Computed values

When V4WC4P (R-3m) is calculated with PET-MAD-S 1.6 (machine-learned potential), the cell volume (hexagonal axes) is 304.9 Å³ and the number of atoms in the cell is 30.